PET-OMat-S (machine-learned potential) run on trigonal NbVP2 (P-3m1) finished: lowest optical phonon at the zone centre (negative if imaginary) = 199.4 cm⁻¹
r²SCAN run on orthorhombic CoVTi (Amm2) finished: absorption of a small sphere in water (400 to 700 nm) = 10 μm²/μm³, absorption of a small sphere in water (700 to 1350 nm) = 3.3 μm²/μm³